First-principles data

We ran MACE-MPA-0 (machine-learned potential) on Hg3 Mg3 Se2 Te4 (P3m1, no. 156) and found that its formation energy from the elements is -0.62 eV atom⁻¹.
When HTT La2NiO4 is calculated with GGA-PBEsol, the formation energy from the elements is -2.68 eV atom⁻¹.